First-principles data

## TaVSb2O10 in Cm
GGA-PBEsol results
volume of the conventional unit cell (28 atoms): 370.7 Å³

## LiMgPtSn in F-43m
GGA-PBEsol results
volume of the conventional unit cell: 264.0 Å³
number of atoms in the cell: 16

## NiBe in Pm-3m
GGA-PBEsol results
volume of the conventional unit cell (2 atoms): 17.24 Å³

## Pb4Sn2STe5 in P3m1
MACE-MPA-0 (machine-learned potential) results
volume of the conventional unit cell: 398.1 Å³
number of formula units Z: 1

## K2LiNiBr6 in R-3m
r2SCAN+U+rVV10 results
volume of the conventional unit cell (hexagonal axes, 60 atoms): 1636 Å³
volume per atom: 27.26 Å³

## SnBi4S7 in P-3m1
DFT-LDA results
volume of the conventional unit cell (Z = 1): 289.9 Å³
volume per atom: 24.16 Å³

## Y3RhPd2InSn2 in Amm2
r²SCAN results
volume of the conventional unit cell: 386.1 Å³
number of atoms in the cell: 18
volume per atom: 21.45 Å³

## GeNi2O4 in Fd-3m
GGA-PBE results
volume of the conventional unit cell (56 atoms): 575.0 Å³